DFT results

MoVZr2 [R-3m] | GGA-PBEsol | cell volume (hexagonal axes, 12 atoms): 216.5 Å³ | volume per atom: 18.04 Å³
AgAlCrTaVW [P3m1] | r²SCAN | cell volume (78 atoms): 1228 Å³ | volume per atom: 15.75 Å³